{"formula": "Ga4Sb2O9", "sg": "Pbam, #55", "xc": "r2SCAN", "unit cell volume [Å³]": 383.7, "number of formula units Z": 2}
{"formula": "Ta3Ni4Sn4", "sg": "I-42m, #121", "xc": "r2SCAN", "unit cell volume (Z = 2) [Å³]": 415.8}
{"formula": "ScHfCuGa", "sg": "F-43m, #216", "xc": "r2SCAN", "unit cell volume [Å³]": 281.3, "number of formula units Z": 4}
{"formula": "C9H12N6OS", "sg": "P-1, #2", "xc": "r2SCAN+rVV10", "unit cell volume (58 atoms) [Å³]": 543.5}
{"formula": "rock salt zirconium(IV) carbide", "sg": "Fm-3m, #225", "xc": "LDA", "unit cell volume (8 atoms) [Å³]": 100.4, "volume per atom [Å³]": 12.55}
{"formula": "TiAgNiGa", "sg": "F-43m, #216", "xc": "LAK", "unit cell volume (Z = 4) [Å³]": 242.3}
{"formula": "Ti2CN", "sg": "R-3m", "xc": "PBEsol", "unit cell volume (hexagonal axes, 12 atoms) [Å³]": 115.2, "volume per atom [Å³]": 9.599}
{"formula": "Ag3BiSe4", "sg": "Pmn21", "xc": "r2SCAN", "unit cell volume [Å³]": 452.4, "number of formula units Z": 2}
{"formula": "PbAsO2F", "sg": "Cmcm", "xc": "r2SCAN", "unit cell volume [Å³]": 304.4, "number of atoms in the cell": 20, "volume per atom [Å³]": 15.22}
{"formula": "delafossite copper aluminum dioxide", "sg": "R-3m, #166", "xc": "PBEsol", "unit cell volume (hexagonal axes) [Å³]": 118.9, "number of formula units Z": 3}
{"formula": "Rb5AgSe3", "sg": "P-62m, #189", "xc": "PET-OMat-S (machine-learned potential)", "unit cell volume [Å³]": 383.8, "number of formula units Z": 1}
{"formula": "Be3ZnS3Se", "sg": "P3m1, #156", "xc": "r2SCAN+SOC", "unit cell volume (Z = 1) [Å³]": 131.3, "volume per atom [Å³]": 16.41}
{"formula": "HfTiTa2Ge2", "sg": "I4mm, #107", "xc": "PBEsol", "unit cell volume (12 atoms) [Å³]": 207.9}
{"formula": "MgCd2PAs", "sg": "P3m1", "xc": "SCAN", "unit cell volume [Å³]": 106.0, "number of atoms in the cell": 5}
{"formula": "Bi3InO6", "sg": "Cmc21, #36", "xc": "r2SCANh", "unit cell volume [Å³]": 635.6, "number of atoms in the cell": 40}
{"formula": "Mg4ZnHg3F8", "sg": "R-3m, #166", "xc": "PBEsol", "unit cell volume (hexagonal axes) [Å³]": 828.1, "number of atoms in the cell": 48}
{"formula": "SnPbGe2Si2", "sg": "P1, #1", "xc": "PBEsol", "unit cell volume [Å³]": 155.3, "number of formula units Z": 1}
{"formula": "Sr3As4", "sg": "Fdd2, #43", "xc": "PET-OMat-S (machine-learned potential)", "unit cell volume (Z = 8) [Å³]": 1642}
{"formula": "RaAl2O4", "sg": "I-4", "xc": "r2SCAN", "unit cell volume [Å³]": 233.4, "number of formula units Z": 2}
{"formula": "Li3Sb4O12", "sg": "P-1, #2", "xc": "r2SCAN+rVV10", "unit cell volume [Å³]": 445.0, "number of atoms in the cell": 38}
{"formula": "HfTi2C2N", "sg": "P3m1, #156", "xc": "PBEsol", "unit cell volume [Å³]": 62.94, "number of formula units Z": 1, "volume per atom [Å³]": 10.49}
{"formula": "CdI2-type VCl2", "sg": "P-3m1", "xc": "r2SCAN", "unit cell volume [Å³]": 67.35, "number of formula units Z": 1}
{"formula": "MnPd2F7", "sg": "P21", "xc": "r2SCAN+U", "unit cell volume (20 atoms) [Å³]": 262.6}
{"formula": "LaSF", "sg": "P63/mmc", "xc": "PBEsol", "unit cell volume (6 atoms) [Å³]": 113.3, "volume per atom [Å³]": 18.89}
{"formula": "antiperovskite Ca3SnO", "xc": "LDA", "unit cell volume [Å³]": 104.0, "number of atoms in the cell": 5}
{"formula": "Mg2Si2As3P", "sg": "C2, #5", "xc": "PET-OMat-S (machine-learned potential)", "unit cell volume [Å³]": 373.4, "number of formula units Z": 2}
{"formula": "NaPt3B", "sg": "P6/mmm, #191", "xc": "PBE", "unit cell volume [Å³]": 151.3, "number of atoms in the cell": 10}
{"formula": "δ-gallium monoselenide", "sg": "P63mc, #186", "xc": "rev-vdW-DF2", "unit cell volume [Å³]": 399.3, "number of formula units Z": 8}
{"formula": "Ca2MgIn", "sg": "Cmcm, #63", "xc": "r2SCAN", "unit cell volume (16 atoms) [Å³]": 480.5}
{"formula": "CrRe2O6", "sg": "P42/mnm", "xc": "r2SCAN", "unit cell volume [Å³]": 187.4, "number of formula units Z": 2, "volume per atom [Å³]": 10.41}
{"formula": "DyPd8P2", "sg": "C2/m, #12", "xc": "r2SCAN", "unit cell volume [Å³]": 349.1, "number of atoms in the cell": 22}
{"formula": "BeZn3S4", "sg": "P3m1, #156", "xc": "SevenNet-0 (machine-learned potential)", "unit cell volume [Å³]": 150.9, "number of formula units Z": 1}